Simulation summary

We ran r2SCAN meta-GGA on SmTiGe (No. 139) and found that its states at the Fermi level per eV per atom of its element (Sm 5d) is 0.41, its states at the Fermi level per eV per atom of its element (Ti 3d) is 0.63, its states at the Fermi level per eV per atom of its element (Ge 4s) is 0.003 and its states at the Fermi level per eV per atom of its element (Ge 4p) is 0.079.
We ran r2SCAN meta-GGA on La4CuAl3 (P4/mmm) and found that its states at the Fermi level per eV per atom of its element (La 5d) is 0.72, its states at the Fermi level per eV per atom of its element (La 4f) is 0.088, its states at the Fermi level per eV per atom of its element (Cu 3d) is 0.13 and its states at the Fermi level per eV per atom of its element (Al 3p) is 0.34.
When Mg5CuAu4 (P4/mmm) is calculated with r2SCAN meta-GGA, the states at the Fermi level per eV per atom of its element (Cu 3d) is 0.061 and the states at the Fermi level per eV per atom of its element (Au 5d) is 0.046.
We ran r2SCAN meta-GGA on Ti6WGa5 (No. 12) and found that its states at the Fermi level per eV per atom of its element (Ti 3d) is 1.18, its states at the Fermi level per eV per atom of its element (W 5d) is 0.39, its states at the Fermi level per eV per atom of its element (Ga 4s) is 0.015 and its states at the Fermi level per eV per atom of its element (Ga 4p) is 0.17.
When orthorhombic perovskite CaIrO3 is calculated with r2SCAN meta-GGA, the states at the Fermi level per eV per atom of its element (Ca 3d) is 0.028, the states at the Fermi level per eV per atom of its element (Ir 5d) is 0.94 and the states at the Fermi level per eV per atom of its element (O 2p) is 0.20.
We ran r2SCAN meta-GGA on GdYbAgS3 (No. 12) and found that its states at the Fermi level per eV per atom of its element (Ag 4d) is 0.002, its states at the Fermi level per eV per atom of its element (Gd 5d) is 0.024, its states at the Fermi level per eV per atom of its element (Gd 4f) is 0.003, its states at the Fermi level per eV per atom of its element (Yb 5d) is 0.012, its states at the Fermi level per eV per atom of its element (Yb 4f) is 2.36 and its states at the Fermi level per eV per atom of its element (S 3p) is 0.007.
When ordered Rb0.5K0.5AlSn (No. 99) is calculated with r2SCAN meta-GGA, the states at the Fermi level per eV per atom of its element (Al 3p) is 0.087, the states at the Fermi level per eV per atom of its element (Sn 5s) is 0.009 and the states at the Fermi level per eV per atom of its element (Sn 5p) is 0.35.
When MgPdPt (P63/mmc) is calculated with r2SCAN meta-GGA, the states at the Fermi level per eV per atom of its element (Pd 4d) is 0.39 and the states at the Fermi level per eV per atom of its element (Pt 5d) is 0.64.
We ran r2SCAN meta-GGA on Sr3YAg4 (No. 123) and found that its states at the Fermi level per eV per atom of its element (Sr 4d) is 1.08, its states at the Fermi level per eV per atom of its element (Y 4d) is 1.22 and its states at the Fermi level per eV per atom of its element (Ag 4d) is 0.049.
We ran r2SCAN meta-GGA on Ca2CoCuN (No. 123) and found that its states at the Fermi level per eV per atom of its element (Ca 3d) is 0.42, its states at the Fermi level per eV per atom of its element (Co 3d) is 0.52, its states at the Fermi level per eV per atom of its element (Cu 3d) is 0.041 and its states at the Fermi level per eV per atom of its element (N 2p) is 0.097.
When LuPd2Si2 (No. 139) is calculated with r2SCAN meta-GGA, the states at the Fermi level per eV per atom of its element (Lu 5d) is 0.56, the states at the Fermi level per eV per atom of its element (Lu 4f) is 0.002, the states at the Fermi level per eV per atom of its element (Pd 4d) is 0.32 and the states at the Fermi level per eV per atom of its element (Si 3p) is 0.31.
We ran r2SCAN meta-GGA on Pu4C2Cl5 (No. 71) and found that its states at the Fermi level per eV per atom of its element (Pu 6d) is 0.14, its states at the Fermi level per eV per atom of its element (Pu 5f) is 1.09, its states at the Fermi level per eV per atom of its element (C 2p) is 0.029 and its states at the Fermi level per eV per atom of its element (Cl 3p) is 0.012.
We ran r2SCAN meta-GGA on CaMgCu (No. 14) and found that its states at the Fermi level per eV per atom of its element (Ca 3d) is 0.51 and its states at the Fermi level per eV per atom of its element (Cu 3d) is 0.062.
We ran r2SCAN meta-GGA on Nb2Pd (No. 69) and found that its states at the Fermi level per eV per atom of its element (Nb 4d) is 0.73 and its states at the Fermi level per eV per atom of its element (Pd 4d) is 0.23.
When Rh6IrCu (No. 123) is calculated with r2SCAN meta-GGA, the states at the Fermi level per eV per atom of its element (Rh 4d) is 1.29, the states at the Fermi level per eV per atom of its element (Ir 5d) is 1.15 and the states at the Fermi level per eV per atom of its element (Cu 3d) is 0.63.
When Ba6RhZn2 (No. 14) is calculated with r2SCAN meta-GGA, the states at the Fermi level per eV per atom of its element (Ba 5d) is 0.81, the states at the Fermi level per eV per atom of its element (Rh 4d) is 0.15 and the states at the Fermi level per eV per atom of its element (Zn 3d) is 0.003.
We ran r2SCAN meta-GGA on Ca3Cu2Zn2Si4 (No. 71) and found that its states at the Fermi level per eV per atom of its element (Ca 3d) is 0.27, its states at the Fermi level per eV per atom of its element (Cu 3d) is 0.10, its states at the Fermi level per eV per atom of its element (Zn 3d) is 0.015 and its states at the Fermi level per eV per atom of its element (Si 3p) is 0.43.
We ran r2SCAN meta-GGA on Sc3Zr3In (No. 176) and found that its states at the Fermi level per eV per atom of its element (Sc 3d) is 0.81, its states at the Fermi level per eV per atom of its element (Zr 4d) is 1.11, its states at the Fermi level per eV per atom of its element (In 5s) is 0.032 and its states at the Fermi level per eV per atom of its element (In 5p) is 0.34.
When Ba2Pt4ZnAs3 (No. 115) is calculated with r2SCAN meta-GGA, the states at the Fermi level per eV per atom of its element (Ba 5d) is 0.42, the states at the Fermi level per eV per atom of its element (Pt 5d) is 0.42, the states at the Fermi level per eV per atom of its element (Zn 3d) is 0.007, the states at the Fermi level per eV per atom of its element (As 4s) is 0.050 and the states at the Fermi level per eV per atom of its element (As 4p) is 0.49.
We ran r2SCAN meta-GGA on Sr8InAl2 (Immm) and found that its states at the Fermi level per eV per atom of its element (Sr 4d) is 0.33, its states at the Fermi level per eV per atom of its element (In 5s) is 0.007, its states at the Fermi level per eV per atom of its element (In 5p) is 0.43 and its states at the Fermi level per eV per atom of its element (Al 3p) is 0.30.
When Cr4Ni15Ga (No. 123) is calculated with r2SCAN meta-GGA, the states at the Fermi level per eV per atom of its element (Cr 3d) is 1.11, the states at the Fermi level per eV per atom of its element (Ni 3d) is 0.98, the states at the Fermi level per eV per atom of its element (Ga 4s) is 0.033 and the states at the Fermi level per eV per atom of its element (Ga 4p) is 0.13.
When Y2ZrPd3Al3 (Amm2) is calculated with r2SCAN meta-GGA, the states at the Fermi level per eV per atom of its element (Y 4d) is 0.81, the states at the Fermi level per eV per atom of its element (Zr 4d) is 1.04, the states at the Fermi level per eV per atom of its element (Pd 4d) is 0.17 and the states at the Fermi level per eV per atom of its element (Al 3p) is 0.61.
When Ti4Pd5Al (No. 47) is calculated with r2SCAN meta-GGA, the states at the Fermi level per eV per atom of its element (Ti 3d) is 1.08, the states at the Fermi level per eV per atom of its element (Pd 4d) is 0.24 and the states at the Fermi level per eV per atom of its element (Al 3p) is 0.38.
We ran r2SCAN meta-GGA on LaGa2Al (No. 40) and found that its states at the Fermi level per eV per atom of its element (La 5d) is 0.45, its states at the Fermi level per eV per atom of its element (La 4f) is 0.073, its states at the Fermi level per eV per atom of its element (Ga 4s) is 0.021, its states at the Fermi level per eV per atom of its element (Ga 4p) is 0.21 and its states at the Fermi level per eV per atom of its element (Al 3p) is 0.22.